Calculated properties

* Nb14MoIn [P4/mmm], neutral Nb vacancy (site 5 of 5), 32-atom cell: r2SCAN maximum displacement of a host atom from its unrelaxed position 0.162 Å
* tetragonal Pt<sub>5</sub>TlP [No. 123], neutral N<sub>i</sub>, calculated in a cell of 28 atoms: r2SCAN maximum displacement of a host atom from its unrelaxed position 0.644 Å
* MgHgTe2 [P-4m2], neutral Li interstitial, 32-atom cell: r2SCAN maximum displacement of a host atom from its unrelaxed position 0.135 Å
* rhombohedral RbMg<sub>4</sub>Sb<sub>3</sub> [No. 166], neutral Rb<sub>i</sub>, calculated in a cell of 32 atoms: r2SCAN maximum displacement of a host atom from its unrelaxed position 0.282 Å